NiCr3(SO4)6 (R3)
functional: HSE06 hybrid DFT
largest unsigned sphere-projected magnetic moment among chromium sites: 2.46 μB
largest unsigned sphere-projected magnetic moment among nickel sites: 1.76 μB

SnCsI3 (Pnma), structure from r2SCAN with the rVV10 vdW correction
functional: DD-RSH-CAM with spin-orbit coupling
remark: it relaxed far from the starting structure
calculated Eg: 1.0 eV

Cr4Cu2CaBa4F28 (C2)
functional: r2SCAN+U
calculated Eg: 0.4 eV

tetragonal CuAlSe2(110)/orthorhombic ZrGeTe4(010) interface
functional: r2SCAN+rVV10 with HSE06 band edges
VBO (film − the substrate): -0.61 eV
CBO (film − the substrate): 1.06 eV

Pb2TlPd3Ca3 (Amm2)
functional: r2SCAN meta-GGA
ε1 at 633 nm: -7.7
imaginary permittivity ε″ at 633 nm: 18

Sn2InPdBa, slab model of the (100) surface, ≈10-Å-thick layer with the outermost In substituted by Cd, indices in the ordered crystal's lattice basis
functional: DFT (PBEsol)
remark: doubtful
DOS within ~0.2 eV of EF: 0.450 states/eV per atom

InCdSbTe (R3m)
functional: HSE06 hybrid DFT
magnetic moment: 0.0 μB per atom

HfCaSb (P4/nmm)
functional: r2SCAN+rVV10
small-sphere absorption in water over the 400–700 nm range: 13 μm²/μm³
small-sphere absorption in water over the 700–1350 nm range: 5.2 μm²/μm³

Yb5Re2O12 (C2/m)
functional: r2SCAN meta-GGA
(ρλ)_max (worst transport axis): 399 ×10⁻¹⁶ Ω m²
spin polarization of the current: -99 %

GaZn6Ir2 (C2/m)
functional: r2SCAN meta-GGA
volume per atom: 14 Å3/atom

Ba2Cu7(AsO4)6 (P-1), at 600 K
functional: r2SCAN meta-GGA
lattice thermal conductivity along the a axis: 1.4 W/mK
κL along b: 1.1 W/mK
κL,c: 1.3 W/mK

CoIrSi (P4/nmm)
functional: r2SCAN meta-GGA
ε1 at 633 nm: 5.2
imaginary permittivity ε″ at 633 nm: 27

CuSrSbOSe2 (P21/m)
functional: r2SCAN + SOC
remark: The undoped crystal's own electrons and holes change the coefficient by 10 μV/K or more up to 10¹⁸ per cm³ at 900 K, and the second set's often at heavier doping and lower temperature too. Those values hang on the gap, and on giving electrons and holes the same relaxation time. r2SCAN usually makes a gap too narrow. HSE06 gives these bands a gap of 1.78 eV
intrinsic conductivity normalised by the scattering time τ along the axis of highest σ at 600 K: 0.00040 ×10¹⁸ per Ω m s
intrinsic conductivity normalised by the scattering time τ along the axis of highest σ at 900 K: 0.031 ×10¹⁸ per Ω m s
σ2/τ (undoped, 600 K): 5.9e-05 ×10¹⁸ per Ω m s
σ2/τ (undoped, 900 K): 0.0044 ×10¹⁸ per Ω m s
undoped electrical conductivity over relaxation time along the third principal axis at 600 K: 7.8e-06 ×10¹⁸ per Ω m s

VCuSrSe3 (P21/m)
functional: r2SCAN meta-GGA
plasma frequency: 0.61 eV
rms electron group velocity at EF: 0.94 ×10⁵ m/s
electrical resistivity times electron MFP: 135 ×10⁻¹⁶ Ω m²
ωp,min: 0.42 eV
largest principal value of ωp: 0.81 eV
resistivity–mean free path product along the best axis: 85.1 ×10⁻¹⁶ Ω m²

Cu2InAlTe4 (I-42m), holes
functional: r2SCAN + SOC
remark: The undoped crystal's own electrons and holes change the coefficient by 10 μV/K or more up to 10¹⁸ per cm³ at 600 K and up to 10¹⁹ at 900 K, and the second set's often at heavier doping and lower temperature too. Those values, of which some even have their sign reversed, hang on the gap, and on giving electrons and holes the same relaxation time. r2SCAN usually makes a gap too narrow. HSE06 gives these bands a gap of 1.00 eV
900 K Seebeck coefficient when doped to 1e+18 carriers per cubic centimeter: -69 uV/K
900 K Seebeck coefficient when doped to 1e+19 carriers per cubic centimeter: 319 uV/K
900 K Seebeck coefficient when doped to 1e+20 carriers per cubic centimeter: 239 uV/K
900 K Seebeck coefficient when doped to 1e+21 carriers per cubic centimeter: 109 uV/K

AlZnIr2 (Pm-3m)
functional: rVV10
remark: doubtful
DOS within ~0.4 eV of EF: 0.266 states/eV per atom

K3Bi3TiS8 (R-3m)
functional: r2SCAN+rVV10
electron band mass: 1.20 m0

RuNiSrGe2 (I-4m2)
functional: TM
remark: doubtful: it includes the strain energy of another functional's geometry
enthalpy of formation: -0.5 eV/atom

Ba3Ga2Ge3 (Cmcm)
functional: r2SCAN meta-GGA
Ge 4s orbital occupancy per atom: 1.5
barycentre of the filled part of the Ge 4s band referenced to the Fermi energy: -8.11 eV
Ge 4p orbital occupancy per atom: 3.4
barycentre of the filled part of the Ge 4p band referenced to the Fermi energy: -2.21 eV

Sn2Mg2Ba (P4/nmm)
functional: r2SCAN meta-GGA
main component Vzz of the EFG tensor at Ba: 3.50 ×10²¹ V/m²
EFG asymmetry parameter η at the Ba site: 0.00
abs(CQ) for Ba: 20.0 MHz
maximum barium nuclear quadrupole resonance (NQR) frequency: 9.98 MHz

TiBi3Ag3S8 (R-3m)
functional: r2SCAN meta-GGA
main component Vzz of the EFG tensor at Ag: 1.17 ×10²¹ V/m²
EFG asymmetry parameter η at the Ag site: 0.58
main component Vzz of the EFG tensor at Bi: 6.01 ×10²¹ V/m²
EFG asymmetry parameter η at the Bi site: 0.02
abs(CQ) for Bi: 61.3 MHz
maximum bismuth nuclear quadrupole resonance (NQR) frequency: 10.2 MHz

cubic TmN(100)/hexagonal GaN(11-20) interface
functional: r2SCAN+rVV10
work of interfacial separation: 1.20 J m-2
shortest nearest-neighbor distance across the interface: 2.05 Å
dipole potential step across the interface: -1.32 eV

SnCuGd (P63mc)
functional: r2SCAN meta-GGA
volume per atom: 22 Å3/atom

VMoTe4 (P-6m2), ε_[1-100] = -4.5%, uniaxial
functional: DFT-LDA
largest atomic spin magnetic moment: 1.162 μB